Sc3RuPt2 (P-3m1) / r²SCAN / calculated Eg^SOC: 0.00 eV